We ran PBEsol on Heusler MnCo2Si (Fm-3m) (+1.6% biaxial strain in the (001) plane, other dimensions held) and found that its mean nearest-neighbour (NN) spacing is 2.433 Å, its shortest Si–neighbor distance in the first coordination shell is 2.433 Å and its distance from silicon to the furthest atom in its first coordination sphere is 2.433 Å.
We ran r2SCAN on ordered Ba₂Sb₀.₅P₀.₅ (P4/mmm) (lattice fixed to that of Ba₄AsP) and found that its mean nearest-neighbour (NN) spacing is 3.299 Å and its average Sb-site bond length (8 nearest neighbors) is 3.465 Å.
When SnCdSe2 (P3m1) (on the lattice of SnZnSe2) is calculated with r2SCAN+rVV10, the mean nearest-neighbour (NN) spacing is 2.618 Å and the average Cd-site bond length (3 nearest neighbors) is 2.517 Å.
When CaAl₂As₂ (R3̄m) (+5.4% shear deformation between [11̄00] and [112̄0]) is calculated with HSE06, the mean nearest-neighbour (NN) spacing is 2.578 Å, the shortest Ca–neighbor distance in the first coordination shell is 2.955 Å and the distance from calcium to the furthest atom in its first coordination sphere is 3.059 Å.
We ran r2SCAN on MgGa2PbN4 (Pmm2) (on the lattice of MgGa2SnN4) and found that its mean nearest-neighbour (NN) spacing is 1.968 Å and its average Pb-site bond length (4 nearest neighbors) is 2.154 Å.
We ran r2SCAN+rVV10 on 2H-tungsten telluride (+2.4% (0001) biaxial strain, out-of-plane dimension fixed) and found that its mean nearest-neighbour (NN) spacing is 2.740 Å, its shortest W–neighbor distance in the first coordination shell is 2.740 Å and its distance from tungsten to the furthest atom in its first coordination sphere is 2.740 Å.
When C₈H₁₀N₂O₆ (P1) (uniaxial ε_[100] = +2.4%, ε_⊥ = 0) is calculated with r2SCAN+D3(BJ), the mean nearest-neighbour (NN) spacing is 1.100 Å, the shortest H–neighbor distance in the first coordination shell is 0.977 Å and the distance from hydrogen to the furthest atom in its first coordination sphere is 1.097 Å.
We ran HSE06 on FrK₂NbO₄ (I4̄2m) (+1.5% shear deformation between [110] and [001]) and found that its mean nearest-neighbour (NN) spacing is 2.223 Å, its shortest Nb–neighbor distance in the first coordination shell is 1.846 Å and its distance from niobium to the furthest atom in its first coordination sphere is 1.849 Å.
We ran HSE06 on rock-salt yttrium mononitride (Fm3̄m) (+2.25% shear deformation between [001] and [110]) and found that its mean nearest-neighbour (NN) spacing is 2.441 Å, its shortest Y–neighbor distance in the first coordination shell is 2.441 Å and its distance from yttrium to the furthest atom in its first coordination sphere is 2.441 Å.
When SrCdCu₄O₆ (Pmm2) (+3.6% (001) biaxial strain, out-of-plane dimension fixed) is calculated with r2SCAN, the mean nearest-neighbour (NN) spacing is 1.997 Å, the shortest Cd–neighbor distance in the first coordination shell is 2.270 Å and the distance from cadmium to the furthest atom in its first coordination sphere is 2.567 Å.
When Ta2CrFeRu2 (C2/m) (+4.5% uniaxial strain along [100], other dimensions held) is calculated with r2SCAN, the mean nearest-neighbour (NN) spacing is 2.619 Å, the shortest Ta–neighbor distance in the first coordination shell is 2.895 Å and the distance from tantalum to the furthest atom in its first coordination sphere is 3.122 Å.
When AgCuAl₂ (I4/mmm) (lattice fixed to that of AgCuZn₂) is calculated with r2SCAN, the mean nearest-neighbour (NN) spacing is 2.675 Å and the average Al-site bond length (12 nearest neighbors) is 2.712 Å.
When the (101̄0) Au₂Cu₃In surface (P6̄2m) (4.2 Å slab) is calculated with r2SCAN, the mean nearest-neighbour (NN) spacing is 2.552 Å, the slab thickness d between the centres of the outermost atoms is 2.945 Å and the minimum nearest-neighbour distance is 2.408 Å.
When the (001) face of RbMnO₄ (rubidium permanganate) (Pnma) (11.4 Å slab) is calculated with HSE06, the mean nearest-neighbour (NN) spacing is 1.814 Å, the slab thickness d between the centres of the outermost atoms is 10.84 Å and the minimum nearest-neighbour distance is 1.566 Å.
When a slab cut parallel to the (100) plane of MgLa₂Ga₂ (~8 Å thick, indexed on the ordered crystal's axes, outermost Ga replaced by Si) is calculated with PBEsol, the mean nearest-neighbour (NN) spacing is 2.808 Å, the thickness t measured between outermost atomic centres is 6.495 Å and the nearest-neighbour separation between a substitutional atom and the host film is 2.519 Å.
When the (101̄0) CrIr₅ surface (P6̄2m) (4.1 Å slab) is calculated with PBEsol, the mean nearest-neighbour (NN) spacing is 2.463 Å, the slab thickness d between the centres of the outermost atoms is 2.526 Å and the minimum nearest-neighbour distance is 2.456 Å.
We ran r2SCAN on the (001) surface of Pt4AuSn (P21/m) (13.8 Å film) and found that its mean nearest-neighbour (NN) spacing is 2.777 Å, its slab thickness d between the centres of the outermost atoms is 11.95 Å and its minimum nearest-neighbour distance is 2.741 Å.
When LaMnFeGe2 (I-4m2) (on the lattice of LaMnFeSi2) is calculated with r2SCAN (remark: doubtful: a control may not isolate what it is meant to, or may not be quite as described), the mean nearest-neighbour (NN) spacing is 2.591 Å and the average Ge-site bond length (4 nearest neighbors) is 2.440 Å.
We ran r2SCAN on TlPd₅As (P4/mmm) (lattice fixed to that of CdPd₅As) and found that its mean nearest-neighbour (NN) spacing is 2.581 Å and its average Tl-site bond length (12 nearest neighbors) is 2.858 Å.
When ZrAgAl₂ (P4/mmm) (lattice fixed to that of ZrCuAl₂) is calculated with r2SCAN, the mean nearest-neighbour (NN) spacing is 2.831 Å and the average Ag-site bond length (12 nearest neighbors) is 2.841 Å.
We ran r2SCAN on the (10-10) surface of RuRh2Ga3 (P-3m1) (3.7 Å film) and found that its mean nearest-neighbour (NN) spacing is 2.508 Å, its slab thickness d between the centres of the outermost atoms is 2.591 Å and its minimum nearest-neighbour distance is 2.476 Å.
When TeI₄ (tellurium(IV) iodide) (I4₁/amd) (uniaxial ε_[001] = +2.25%, ε_⊥ = 0) is calculated with r2SCAN+D3(BJ), the mean nearest-neighbour (NN) spacing is 2.872 Å, the shortest Te–neighbor distance in the first coordination shell is 2.775 Å and the distance from tellurium to the furthest atom in its first coordination sphere is 2.787 Å.
When the (112̄0) CaRhSb₂ surface (R3m) (8.5 Å slab) is calculated with r2SCAN, the mean nearest-neighbour (NN) spacing is 2.722 Å, the slab thickness d between the centres of the outermost atoms is 6.999 Å and the minimum nearest-neighbour distance is 2.565 Å.
We ran r2SCAN on Rb₂ScInBr₆ (R3) (lattice fixed to that of K₂ScInBr₆) and found that its mean nearest-neighbour (NN) spacing is 2.848 Å and its average Rb-site bond length (6 nearest neighbors) is 3.526 Å.